First-principles data

Formula	Space group	Method	Result
Mg2TaPd9	P4/mmm	r2SCAN	ΔE$_{hull}$ 20 meV atom⁻¹; cohesive energy E$_{c}$ 4.53 eV/atom; total DOS at the Fermi energy 0.64 per eV per atom; γ$_{bare}$ 18.0 mJ/(mol K²); volumetric mass density 10.8 g/cm3; DFT+SOC formation energy -0.507 eV/atom
Sr6NiRu2O12	C2/m	r2SCAN+U	vibrational contribution to the entropy at 50 K 34 J/(mol K); vibrational contribution to the entropy at 100 K 132 J/(mol K); vibrational contribution to the entropy at 200 K 334 J/(mol K); vibrational contribution to the entropy at 298 K 494 J/(mol K); vibrational contribution to the entropy at 600 K 821 J/(mol K); vibrational contribution to the entropy at 1000 K 1079 J/(mol K)
Nb$_{3}$Te$_{2}$Se$_{4}$	P3m1	r2SCAN+rVV10	ΔE$_{hull}$ 47 meV atom⁻¹; cohesive energy E$_{c}$ 4.84 eV/atom; total DOS at the Fermi energy 0.45 per eV per atom; γ$_{bare}$ 9.54 mJ/(mol K²); volumetric mass density 6.30 g/cm3; DFT+SOC formation energy -0.820 eV/atom
TaPt	Pmma	PBEsol	lowest optical phonon frequency at Γ (imaginary shown as negative) 68.17 1/cm; average linear thermal expansion coefficient at 300 K 7.388 ppm/°C; thermodynamic Grüneisen parameter γ$_{th}$ at 300 K 2.344; molar heat capacity at constant pressure and 300 K 50.00 J/(mol K); 298.15 K entropy 76.86 J/(mol K)
Mg$_{2}$Cu$_{2}$In	P4/mbm	r2SCAN	ΔE$_{hull}$ 36 meV atom⁻¹; cohesive energy E$_{c}$ 2.82 eV/atom; total DOS at the Fermi energy 0.24 per eV per atom; γ$_{bare}$ 2.85 mJ/(mol K²); volumetric mass density 5.62 g/cm3
Sc$_{6}$SnGe$_{2}$Te$_{3}$	C2/m	r2SCAN	ΔE$_{hull}$ 33 meV atom⁻¹; cohesive energy E$_{c}$ 4.62 eV/atom; total DOS at the Fermi energy 0.16 per eV per atom; γ$_{bare}$ 4.7 mJ/(mol K²); volumetric mass density 5.24 g/cm3; DFT+SOC formation energy -1.117 eV/atom
BaPdIn	Pbcm	r2SCAN	ΔE$_{hull}$ 37 meV atom⁻¹; cohesive energy E$_{c}$ 3.50 eV/atom; total DOS at the Fermi energy 0.52 per eV per atom; γ$_{bare}$ 3.69 mJ/(mol K²); volumetric mass density 7.12 g/cm3
WCrNi	Imma	PBEsol+DMFT	coefficient of the T-linear term in the electronic heat capacity 9.471 mJ/(mol K²)